{"compound": "karrooite (MgTi2O5)", "space_group": "Cmcm", "method": "r²SCAN+rVV10", "unit cell volume (32 atoms) [Å³]": 361.0, "volume per atom [Å³]": 11.28}
{"compound": "AsCdIn3Se4", "space_group": "P1", "method": "r²SCAN+rVV10", "unit cell volume [Å³]": 256.9, "number of formula units Z": 1}
{"compound": "sulfur dioxide", "space_group": "P42/mbc", "method": "rVV10", "unit cell volume (Z = 8) [Å³]": 344.3, "volume per atom [Å³]": 14.35}
{"compound": "BIn3P3Sb", "space_group": "P3m1", "method": "PET-OMAD-S (machine-learned potential)", "unit cell volume [Å³]": 188.9, "number of formula units Z": 1}
{"compound": "BaBiSnZn2", "space_group": "P4/nmm", "method": "r²SCAN+rVV10", "unit cell volume [Å³]": 265.6, "number of formula units Z": 2, "volume per atom [Å³]": 26.56}
{"compound": "MoSe4W", "space_group": "C2/m", "method": "PBE+D3(BJ)", "unit cell volume [Å³]": 475.4, "number of atoms in the cell": 24}
{"compound": "BO5YZr", "space_group": "C2/c", "method": "DFT (PBE)", "unit cell volume [Å³]": 372.8, "number of atoms in the cell": 32}
{"compound": "Se3TeW2", "space_group": "C2/m", "method": "MACE-MPA-0+D3(BJ) (machine-learned potential)", "unit cell volume (24 atoms) [Å³]": 523.8}
{"compound": "Ag5V", "space_group": "P2/m", "method": "DFT (r2SCAN)", "unit cell volume [Å³]": 103.2, "number of atoms in the cell": 6}
{"compound": "C4TaTi2W", "space_group": "P2/m", "method": "PET-OMat-S (machine-learned potential)", "unit cell volume (Z = 1) [Å³]": 84.17}
{"compound": "Cd3MgO4", "space_group": "Pm-3m", "method": "revTPSS", "unit cell volume [Å³]": 100.5, "number of formula units Z": 1}
{"compound": "Ba2Mg2OP2", "space_group": "I4/mmm", "method": "hybrid DFT (HSE06)", "unit cell volume [Å³]": 312.1, "number of atoms in the cell": 14, "volume per atom [Å³]": 22.29}
{"compound": "AuBiO2", "space_group": "P21/m", "method": "DFT (PBEsol)", "unit cell volume (8 atoms) [Å³]": 137.0, "volume per atom [Å³]": 17.12}
{"compound": "MoN7Ta6", "space_group": "P-6", "method": "DFT (r2SCAN)", "unit cell volume (14 atoms) [Å³]": 149.4}
{"compound": "AgIn", "space_group": "C2/m", "method": "PET-OMat-S (machine-learned potential)", "unit cell volume [Å³]": 86.66, "number of formula units Z": 2}
{"compound": "AgBr6Tl2V", "space_group": "P-1", "method": "r²SCAN+U+rVV10", "unit cell volume (10 atoms) [Å³]": 288.9}
{"compound": "BiSc2AlN4", "space_group": "Pmmm", "method": "hybrid DFT (HSE06)", "unit cell volume [Å³]": 95.64, "number of atoms in the cell": 8}
{"compound": "CdZn3Te2Se2", "space_group": "Amm2", "method": "Stillinger-Weber (force field)", "unit cell volume [Å³]": 427.9, "number of atoms in the cell": 16, "volume per atom [Å³]": 26.75}
{"compound": "AsSSc2", "space_group": "C2/m", "method": "PET-MAD-S 1.6 (machine-learned potential)", "unit cell volume (Z = 2) [Å³]": 153.0, "volume per atom [Å³]": 19.13}
{"compound": "AgCaLaSe3", "space_group": "P21/m", "method": "DFT (r2SCAN)", "unit cell volume (12 atoms) [Å³]": 314.9, "volume per atom [Å³]": 26.25}
{"compound": "Cs2RbBiCl6", "space_group": "Fm-3m", "method": "PET-OMat-S+D3(BJ) (machine-learned potential)", "unit cell volume [Å³]": 1534, "number of formula units Z": 4}
{"compound": "Au2IrZnZr2", "space_group": "Amm2", "method": "DFT-LDA", "unit cell volume [Å³]": 204.6, "number of formula units Z": 2}
{"compound": "BiTiO3", "space_group": "R3m", "method": "DFT (r2SCAN)", "unit cell volume (hexagonal axes, 15 atoms) [Å³]": 190.5}
{"compound": "C3Si3Sn2", "space_group": "R3m", "method": "DFT (PBE)", "unit cell volume (hexagonal axes) [Å³]": 382.6, "number of atoms in the cell": 24, "volume per atom [Å³]": 15.94}
{"compound": "BaCaGe", "space_group": "Pnma", "method": "DFT (r2SCAN)", "unit cell volume (12 atoms) [Å³]": 400.0}
{"compound": "Li2Nb3O16Ta3", "space_group": "C2", "method": "MACE-MPA-0 (machine-learned potential)", "unit cell volume [Å³]": 576.3, "number of formula units Z": 2, "volume per atom [Å³]": 12.01}
{"compound": "GeO4Ti", "space_group": "P-421m", "method": "DFT (r2SCAN)", "unit cell volume [Å³]": 118.9, "number of atoms in the cell": 12}
{"compound": "Pd5Pt", "space_group": "P-6m2", "method": "r²SCAN-L", "unit cell volume (6 atoms) [Å³]": 92.40}
{"compound": "InS2Ta", "space_group": "P-6m2", "method": "MACE-MPA-0 (machine-learned potential)", "unit cell volume [Å³]": 87.18, "number of formula units Z": 1}
{"compound": "Al2N4ScY", "space_group": "P4mm", "method": "DFT (PBEsol)", "unit cell volume (Z = 1) [Å³]": 87.32}
{"compound": "NiScY", "space_group": "P21/m", "method": "DFT (r2SCAN)", "unit cell volume (18 atoms) [Å³]": 381.1}
{"compound": "tetragonal barium peroxide", "space_group": "I4/mmm", "method": "hybrid DFT (HSE06)", "unit cell volume [Å³]": 99.25, "number of atoms in the cell": 6}